formula	symmetry	functional	average electron transit velocity for the first 50 nm traveled in a 100 kV/cm field [10⁷ cm/s]	drift velocity of electrons in an electric field of 100 kV/cm [10⁷ cm/s]
CdZn4Se5	I-4m2	ensemble Monte Carlo (on r2SCAN's valleys corrected by HSE06)	3.45	0.85